[HSE] BiSbTe3 (R3m), Te on Bi's site: charge-state transition level (+1/−1) referenced to the VBM = 0.34 eV, charge-state transition level (+1/−1) under the CBM = 0.30 eV
[HSE] glassy La18.18Si18.18O63.64, vanadium substituting for lanthanum, mean value for the sites sampled (remark: this method failed its lab check; a learned potential made the glass): charge-state transition level (+2/+1) referenced to the VBM = 1.45 eV, charge-state transition level (+2/+1) under the CBM = 4.38 eV, charge-state transition level (+1/0) referenced to the VBM = 2.56 eV, charge-state transition level (+1/0) under the CBM = 3.27 eV, charge-state transition level (0/−1) referenced to the VBM = 3.87 eV, charge-state transition level (0/−1) under the CBM = 1.97 eV
[r²SCAN with HSE06 band edges] BaSi6ON8 (Imm2), N on Si's site, site 8e at 0.2 0.34 0.97 (remark: further charges may be stable): charge-state transition level (0/−1) referenced to the VBM = 1.67 eV, charge-state transition level (0/−1) under the CBM = 3.96 eV, charge-state transition level (−1/−2) referenced to the VBM = 2.96 eV, charge-state transition level (−1/−2) under the CBM = 2.66 eV, charge-state transition level (−2/−3) referenced to the VBM = 4.04 eV, charge-state transition level (−2/−3) under the CBM = 1.58 eV
[r²SCAN with HSE06 band edges] ordered TiRhSb0.5As0.5 (Pm, No. 6), arsenic vacancy defect (Vac_As), site 1b, x/a = 0.62, y/b = 0.5, z/c = 0.37 (remark: further charges may be stable): charge-state transition level (+1/0) referenced to the VBM = 0.58 eV, charge-state transition level (+1/0) under the CBM = 0.92 eV, charge-state transition level (0/−1) referenced to the VBM = 0.71 eV, charge-state transition level (0/−1) under the CBM = 0.79 eV, charge-state transition level (−1/−2) referenced to the VBM = 0.96 eV, charge-state transition level (−1/−2) under the CBM = 0.54 eV
[r²SCAN with HSE06 band edges] SrMgP3O2N5 (P21/c), N on O's site, site 4e at 0.21 0.09 0.13: charge-state transition level (0/−1) referenced to the VBM = 1.11 eV, charge-state transition level (0/−1) under the CBM = 4.51 eV
[r²SCAN+rVV10 with HSE06 band edges] W2MoSe2S4 (P-6m2, No. 187), fluorine substituting for sulfur (F_S), 2h position, fractional coordinates 1/3, 2/3, 0.41: charge-state transition level (0/−1) referenced to the VBM = 1.42 eV, charge-state transition level (0/−1) under the CBM = 0.06 eV
[r²SCAN with HSE06 band edges] Ag2SeO3 (P21/c), F on O's site, site 4e at 0.31 0.22 0.81: charge-state transition level (+1/0) referenced to the VBM = 2.10 eV, charge-state transition level (+1/0) under the CBM = 1.24 eV, charge-state transition level (0/−1) referenced to the VBM = 2.15 eV, charge-state transition level (0/−1) under the CBM = 1.20 eV
[r²SCAN+rVV10 with HSE06 band edges] Au2O(SeO3)2 (Pba2, No. 32), gold vacancy defect (Vac_Au) (remark: further charges may be stable): charge-state transition level (+1/−1) referenced to the VBM = 1.30 eV, charge-state transition level (+1/−1) under the CBM = 1.70 eV, charge-state transition level (−1/−2) referenced to the VBM = 2.37 eV, charge-state transition level (−1/−2) under the CBM = 0.63 eV
[r²SCAN+rVV10 with HSE06 band edges] CuHg2AlTe4 (Pmn2_1, No. 31), magnesium substituting for aluminum (Mg_Al): charge-state transition level (0/−1) referenced to the VBM = 0.03 eV, charge-state transition level (0/−1) under the CBM = 0.98 eV
[r²SCAN with HSE06 band edges] Li2CN2 (I4/mmm, No. 139), praseodymium substituting for lithium (Pr_Li) (remark: 4f levels left out): charge-state transition level (+2/+1) referenced to the VBM = 2.55 eV, charge-state transition level (+2/+1) under the CBM = 2.34 eV, charge-state transition level (+1/0) referenced to the VBM = 3.11 eV, charge-state transition level (+1/0) under the CBM = 1.78 eV, charge-state transition level (0/−1) referenced to the VBM = 4.70 eV, charge-state transition level (0/−1) under the CBM = 0.19 eV
[HSE] Mg2AsN3 (Cmc2_1, No. 36), interstitial hydrogen (H_i): charge-state transition level (+1/−1) referenced to the VBM = 3.19 eV, charge-state transition level (+1/−1) under the CBM = 0.91 eV
[r²SCAN with HSE06 band edges] orthorhombic SrSnO3 (Pnma), N on O's site, site 8d at 0.22 0.54 0.72: charge-state transition level (+1/0) referenced to the VBM = 1.37 eV, charge-state transition level (+1/0) under the CBM = 2.16 eV, charge-state transition level (0/−1) referenced to the VBM = 2.43 eV, charge-state transition level (0/−1) under the CBM = 1.10 eV
[HSE] Cu2CdSnSe3S (Cm, No. 8), magnesium substituting for copper (Mg_Cu): charge-state transition level (+1/0) referenced to the VBM = 0.74 eV, charge-state transition level (+1/0) under the CBM = 0.00 eV
[r²SCAN with HSE06 band edges] In3GaO6 (Ia-3), N on O's site: charge-state transition level (+3/+2) referenced to the VBM = 1.13 eV, charge-state transition level (+3/+2) under the CBM = 1.61 eV, charge-state transition level (0/−1) referenced to the VBM = 2.02 eV, charge-state transition level (0/−1) under the CBM = 0.73 eV
[PBE0] bixbyite In2O3 (Ia-3), Ga on In's site next to Si on In's site: charge-state transition level (+2/+1) referenced to the VBM = 1.03 eV
[r²SCAN with HSE06 band edges] BaCu6Ge2S8 (Pbcm, No. 57), antisite barium on the copper sublattice (Ba_Cu), Wyckoff 8e, x = 0.44, y = 0.59, z = 0.55: charge-state transition level (+1/−1) referenced to the VBM = 1.63 eV, charge-state transition level (+1/−1) under the CBM = 0.46 eV
[HSE] Ca3Ge2P4 (P2_1/c, No. 14), phosphorus vacancy defect (Vac_P), Wyckoff 4e, x = 0.0, y = 0.56, z = 0.75 (remark: further charges may be stable): charge-state transition level (+1/0) referenced to the VBM = 1.34 eV, charge-state transition level (+1/0) under the CBM = 0.04 eV
[DD-RSH-CAM] YSc5N6 (C2/m, No. 12), zirconium substituting for scandium (Zr_Sc), Wyckoff position 4h (0, 0.17, 0.5) (remark: further charges may be stable): charge-state transition level (+1/0) referenced to the VBM = 0.97 eV, charge-state transition level (+1/0) under the CBM = 0.00 eV
[HSE] Ca3Ge2As4 (P2_1/c, No. 14), arsenic vacancy defect (Vac_As), Wyckoff 4e, x = 0.0, y = 0.56, z = 0.75 (remark: further charges may be stable): charge-state transition level (+1/0) referenced to the VBM = 1.18 eV, charge-state transition level (+1/0) under the CBM = 0.04 eV
[DD-RSH-CAM] ordered Cd0.25Zn0.75S (P-43m, No. 215), lithium substituting for cadmium (Li_Cd): charge-state transition level (+1/−1) referenced to the VBM = 0.74 eV, charge-state transition level (+1/−1) under the CBM = 2.86 eV
[DD-RSH-CAM] InSiTe3 (C2/m, No. 12), interstitial hydrogen (H_i): charge-state transition level (+1/−1) referenced to the VBM = 1.03 eV, charge-state transition level (+1/−1) under the CBM = 0.18 eV
[r²SCAN] glassy Sc40O60, germanium substituting for scandium (Ge_Sc), mean value for the sites sampled (remark: the same calculation in HSE06 failed its lab check; a learned potential made the glass): charge-state transition level (+1/0) referenced to the VBM = 3.45 eV, charge-state transition level (0/−1) referenced to the VBM = 2.17 eV, charge-state transition level (+1/−1) referenced to the VBM = 2.81 eV
[r²SCAN with HSE06 band edges] RuSbS (P2_1/c, No. 14), sulfur vacancy defect (Vac_S): charge-state transition level (−1/−2) referenced to the VBM = 0.89 eV, charge-state transition level (−1/−2) under the CBM = 0.65 eV
[r²SCAN] amorphous GeO2, interstitial Cu, mean over sites (remark: the same calculation in HSE06 failed its lab check; a learned potential made the glass): charge-state transition level (+2/+1) referenced to the VBM = 0.70 eV, charge-state transition level (+1/0) referenced to the VBM = 3.47 eV, charge-state transition level (0/−1) referenced to the VBM = 3.12 eV, charge-state transition level (+1/−1) referenced to the VBM = 3.29 eV
[HSE] AgMg2InSe4 (silver magnesium indium selenide) (I-42m), substitutional Sm impurity at the Ag site (remark: further charges may be stable; 4f levels left out): charge-state transition level (+2/0) referenced to the VBM = 1.91 eV, charge-state transition level (+2/0) under the CBM = 0.30 eV
[PBE0] low quartz (SiO2), interstitial hydrogen neighboring fluorine substituting for oxygen (H_i–F_O): charge-state transition level (+2/0) referenced to the VBM = 3.37 eV, charge-state transition level (0/−2) referenced to the VBM = 7.67 eV
[r²SCAN with HSE06 band edges] CuGa3As2Se2 (P-4m2, No. 115), silicon substituting for gallium (Si_Ga), Wyckoff position 1d (0, 0, 0.5): charge-state transition level (+1/0) referenced to the VBM = 0.96 eV, charge-state transition level (+1/0) under the CBM = 0.01 eV
[HSE] hexagonal La2O3 (P-3m1, No. 164), oxygen vacancy defect neighboring fluorine substituting for oxygen (Vac_O–F_O): charge-state transition level (−1/−2) referenced to the VBM = 4.91 eV, charge-state transition level (−1/−2) under the CBM = 0.40 eV
[r²SCAN] CaF2 (Fm-3m), vacancy of Ca next to interstitial H: charge-state transition level (0/−1) referenced to the VBM = 0.52 eV
[HSE] polar orthorhombic HfO2 (Pca2_1, No. 29), nickel substituting for hafnium (Ni_Hf): charge-state transition level (−3/−4) referenced to the VBM = 5.69 eV, charge-state transition level (−3/−4) under the CBM = 0.39 eV
[HSE] ordered ZnSe0.25S0.75 (P-43m, No. 215), interstitial hydrogen (H_i): charge-state transition level (+1/−1) referenced to the VBM = 1.98 eV, charge-state transition level (+1/−1) under the CBM = 1.08 eV
[HSE] Sr5CaAl2O8F2 (Fmm2), Cr on Al's site: charge-state transition level (0/−1) referenced to the VBM = 4.24 eV, charge-state transition level (0/−1) under the CBM = 1.75 eV, charge-state transition level (−1/−2) referenced to the VBM = 5.23 eV, charge-state transition level (−1/−2) under the CBM = 0.76 eV